At the r2SCAN meta-GGA level, Ca3Ni2Ge3 [Cmcm] shows a real part of the dielectric constant at a wavelength of 633 nm of -2.4 and an ε2 at 633 nm of 14.

At the r2SCAN meta-GGA level, Sr2Ni3CuSn4 [P-4m2] shows a real part of the dielectric constant at a wavelength of 633 nm of -4.9 and an ε2 at 633 nm of 9.8.

At the r2SCAN meta-GGA level, Mg3Ag4In2Ga2 [P-3m1] shows a real part of the dielectric constant at a wavelength of 633 nm of -12 and an ε2 at 633 nm of 14.

According to r2SCAN meta-GGA, La3Ir2In4 [P-6] has a real part of the dielectric constant at a wavelength of 633 nm of 4.3 and an ε2 at 633 nm of 25.